Ta4FeRu3 (I4/mmm)
functional: DFT-r2SCAN
sizes of spin moments (with spin-orbit coupling, Fe): 2.18 μB
net spin moment (with spin-orbit coupling): 2.56 μB per formula unit

Ba2YNbO6 (Fm-3m, #225)
functional: DFT-r2SCAN
formation energy: -3.40 eV/atom

Ca2CuGe2 (C2/m, #12)
functional: DFT-r2SCAN
volume: 21.2 Å³/atom

cubic ZnS, holes
functional: HSE06 + spin-orbit coupling
Seebeck coefficient at 300 K (doping 1e+18 per cm³): 568 μV/K
Seebeck coefficient at 300 K (doping 1e+19 per cm³): 372 μV/K
Seebeck coefficient at 300 K (doping 1e+20 per cm³): 194 μV/K
Seebeck coefficient at 300 K (doping 1e+21 per cm³): 64 μV/K

Ba4Ag (Pm-3m, #221)
functional: DFT-r2SCAN
states at the Fermi level: 0.71 per eV per atom

Ca2PtO4 (Cmmm), at 600 K
functional: DFT-r2SCAN
frequency below which heat is carried (50%): 96 cm-1
frequency below which heat is carried (90%): 222 cm-1

HgZnS2 (P-4m2, #115), S on the Zn site, defect formation energy minimized over growth conditions
functional: r2SCAN with HSE06 band edges
formation energy with Fermi level at valence band top (charge +2): 0.99 eV
formation energy with Fermi level at valence band top (charge +1): 1.16 eV
formation energy with Fermi level at valence band top (charge 0): 1.80 eV
formation energy with Fermi level at valence band top (charge -1): 3.22 eV
formation energy with Fermi level at valence band top (charge -2): 4.67 eV

AlN (P42/mnm, #136), Eu substitutional on Al
functional: r2SCAN with HSE06 band edges
emission width at 300 K (hole capture at charge -1): 0.56 eV

Mg2Ag4ZnGa2 (C2/m)
functional: DFT-r2SCAN
shear modulus: 24.3 GPa
Young's modulus: 66.1 GPa
Poisson ratio: 0.36
density: 7.34 g/cm³
hydrostatic bulk modulus: 76.6 GPa
universal anisotropy index: 2.2

Ba4MgAg3 (Pmm2)
functional: DFT-r2SCAN
mean Bader basin volume (Ba): 36.2 Å³
mean Bader basin volume (Mg): 34.4 Å³
mean Bader basin volume (Ag): 42.9 Å³

Au2O3 (Fdd2, #43), (010) surface plane, outermost layer O, subsurface Au
functional: DFT-r2SCAN
empty surface states below conduction bottom: 0.77 eV
tensile surface stress averaged over directions: 0.5 N/m

MgGaON (Pca21, #29)
functional: DFT-r2SCAN
field gradient Vzz (Mg): -0.82 ×10²¹ V/m²
field gradient's asymmetry (Mg): 0.56
quadrupole coupling size (Mg): 3.95 MHz
highest NQR line (Mg): 1.12 MHz
field gradient Vzz (Ga): 8.12 ×10²¹ V/m²
field gradient's asymmetry (Ga): 0.02

CuCr4GeS8 (F-43m, #216)
functional: DFT-r2SCAN
vibrational free energy (50 K): 44 meV/atom
vibrational free energy (100 K): 43 meV/atom
vibrational free energy (200 K): 31 meV/atom
vibrational free energy (298 K): 9 meV/atom
vibrational free energy (600 K): -97 meV/atom
vibrational free energy (1000 K): -297 meV/atom

Ti3Te5 (P-1, #2)
functional: DFT-HSE06
calculated band gap: 0.00 eV

C10H11N3O2 (P-1, #2)
functional: r2SCAN+rVV10
distance to the next valence band: 0.23 eV

CdAu2GeTe4 (I-4, #82)
functional: r2SCAN+rVV10
volume: 31.0 Å³/atom